Calculated properties

crystal; symmetry; system; functional; result
double perovskite Ca2O6SbSc; -; -; r²SCAN; "constant-volume heat capacity at 50 K 20 J/(mol K); constant-volume heat capacity at 100 K 74 J/(mol K); constant-volume heat capacity at 200 K 154 J/(mol K); constant-volume heat capacity at 298 K 193 J/(mol K); constant-volume heat capacity at 600 K 232 J/(mol K); constant-volume heat capacity at 1000 K 243 J/(mol K)"
CrSb2Zr6; P-62m; -; PBEsol+DMFT; electronic specific-heat coefficient γ 17.928 mJ/(mol K²)
BaSrNb2O6; P4/mmm; -; r²SCAN; "energy above the convex hull 1 meV atom⁻¹; E_coh 6.48 eV/atom; D(EF) 0.25 per eV per atom; unrenormalised electronic heat capacity coefficient 5.8 mJ/(mol K²); density 6.25 g/cm^3"
HfNi2Si2; I4/mmm; -; r²SCAN; "specific heat capacity at room temperature 0.318 J/(g K); electronic contribution to the heat capacity 1.5 J/(mol K)"
Mg6SrZn4; P-6m2; -; r²SCAN; "energy above the convex hull 3 meV atom⁻¹; E_coh 1.77 eV/atom; D(EF) 0.37 per eV per atom; unrenormalised electronic heat capacity coefficient 9.6 mJ/(mol K²); density 3.53 g/cm^3"
D022 VPt3; I4/mmm; -; PBEsol+DMFT; electronic specific-heat coefficient γ 17.316 mJ/(mol K²)
Co2CuNi3; P4/mmm; -; PBEsol+DMFT; electronic specific-heat coefficient γ 102.18 mJ/(mol K²)
C2GeSc4; Cmcm; -; r²SCAN; "energy above the convex hull 40 meV atom⁻¹; E_coh 5.77 eV/atom; D(EF) 0.24 per eV per atom; unrenormalised electronic heat capacity coefficient 3.92 mJ/(mol K²); density 4.03 g/cm^3"
YAgGe; F-43m; -; r²SCAN; "phonon entropy at 50 K 15.3 J/(mol K); phonon entropy at 100 K 44.4 J/(mol K); phonon entropy at 200 K 87.9 J/(mol K); phonon entropy at 298 K 116.1 J/(mol K); phonon entropy at 600 K 167.4 J/(mol K); phonon entropy at 1000 K 205.2 J/(mol K)"
Fe2O2ScY5; Amm2; on the lattice of Y5ScGa2O2; PBEsol+DMFT; electronic specific-heat coefficient γ 33.00 mJ/(mol K²)
Fe2IrRuSi4Sr2; C222; -; PBEsol+DMFT; electronic specific-heat coefficient γ 26.53 mJ/(mol K²)
B4Co2V; Immm; -; r²SCAN; "energy above the convex hull 0.0 meV atom⁻¹; E_coh 6.07 eV/atom; D(EF) 0.30 per eV per atom; unrenormalised electronic heat capacity coefficient 4.97 mJ/(mol K²); density 6.55 g/cm^3"
Br2Cl4Rb2Rh; I4/mmm; -; r2SCAN+rVV10; "energy above the convex hull 23 meV atom⁻¹; E_coh 3.15 eV/atom; D(EF) 0.54 per eV per atom; unrenormalised electronic heat capacity coefficient 11.52 mJ/(mol K²); density 3.91 g/cm^3"
AlPtV6; Pm-3; -; r²SCAN; "energy above the convex hull 37 meV atom⁻¹; E_coh 5.02 eV/atom; D(EF) 1.04 per eV per atom; unrenormalised electronic heat capacity coefficient 19.68 mJ/(mol K²); density 8.04 g/cm^3; formation energy with SOC -0.368 eV/atom"
As2BaOZr2; P4/mmm; -; r²SCAN; "energy above the convex hull 100 meV atom⁻¹; E_coh 5.52 eV/atom; D(EF) 0.41 per eV per atom; unrenormalised electronic heat capacity coefficient 5.76 mJ/(mol K²); density 5.81 g/cm^3"
SrScPt; P4/nmm; -; r2SCAN+rVV10, harmonic, at constant volume; constant-volume heat capacity at 298 K (r2SCAN, harmonic approximation) 72.0 J/(mol K)
Co6La12Sb; Im-3; -; r²SCAN; "energy above the convex hull 75 meV atom⁻¹; E_coh 4.26 eV/atom; D(EF) 0.65 per eV per atom; unrenormalised electronic heat capacity coefficient 29.3 mJ/(mol K²); density 6.70 g/cm^3; formation energy with SOC -0.152 eV/atom"
GeO3Sr2; P21/c; -; PET-MAD, harmonic, at constant volume, on a structure that the potential relaxed and DFT didn't; harmonic heat capacity at 298 K by a learned potential 127.2 J/(mol K)
Ga6RhTi5; Immm; -; r²SCAN; "energy above the convex hull 94 meV atom⁻¹; E_coh 4.32 eV/atom; D(EF) 0.67 per eV per atom; unrenormalised electronic heat capacity coefficient 19.0 mJ/(mol K²); density 6.92 g/cm^3"
BaNi3Ga2; C2/m; -; r²SCAN; "energy above the convex hull 62 meV atom⁻¹; E_coh 3.91 eV/atom; D(EF) 0.54 per eV per atom; unrenormalised electronic heat capacity coefficient 7.68 mJ/(mol K²); density 6.78 g/cm^3"
Ag3Mg9Y; C2/m; -; r²SCAN; "energy above the convex hull 11 meV atom⁻¹; E_coh 2.30 eV/atom; D(EF) 0.52 per eV per atom; unrenormalised electronic heat capacity coefficient 16.1 mJ/(mol K²); density 3.80 g/cm^3"
Ca3MgO; Pm-3m; -; r²SCAN; "lowest optical-branch frequency at the BZ center (negative for an imaginary mode) 157.4 cm⁻¹; mean linear expansion coefficient α at room temperature 19.91 ppm/°C; thermodynamic Grüneisen parameter γth at room temperature 1.651; heat capacity at constant pressure (300 K) 121.85 J/(mol K); entropy (298.15 K) 156.30 J/(mol K)"
lacunar spinel V4GaSe8; F-43m; (001) surface, 5.0 Å film; PBEsol+DMFT; electronic specific-heat coefficient γ 147.5 mJ/(mol K²)
Al2Fe3Si3; P-1; -; r²SCAN; "phonon entropy at 50 K 3.2 J/(mol K); phonon entropy at 100 K 24.8 J/(mol K); phonon entropy at 200 K 91.2 J/(mol K); phonon entropy at 298 K 150.4 J/(mol K); phonon entropy at 600 K 276.0 J/(mol K); phonon entropy at 1000 K 374.4 J/(mol K)"